Simulation summary

With DFT (PBEsol), we obtain for PtZn4Co4 [Cm] a unit cell volume of 217.7 Å³ and a number of atoms in the cell of 18. Calculations on Al1 Ga2 In3 Sb6 [Pmm2] with DFT (PBEsol) yield a unit cell volume of 380.3 Å³, a number of atoms in the cell of 12 and a volume per atom of 31.69 Å³. Calculations on Li2 Mn3 O10 Si3 [C2/c] with r²SCAN+U yield a conventional cell volume of 807.8 Å³ and a number of formula units Z of 4. With SevenNet-l3i5 (machine-learned potential), we obtain for lanthanum gallate [P6$_{3}$/mmc] a conventional cell volume (Z = 2) of 144.2 Å³ and a volume per atom of 14.42 Å³. With MACE-MPA-0 (machine-learned potential), we obtain for Nb1 Re1 [Cmmm] a volume of the unit cell of 65.02 Å³ and a number of atoms in the cell of 4. Calculations on thallium cobalt trichloride [P6$_{3}$/mmc] with r²SCAN+U yield a cell volume V (Z = 2) of 247.5 Å³. With r²SCAN+rVV10, we obtain for Cu7 Si1 [Immm] a volume of the unit cell (Z = 2) of 182.1 Å³. Calculations on KTaO3 [Pm-3m] with LAK yield a unit cell volume (Z = 1) of 64.59 Å³.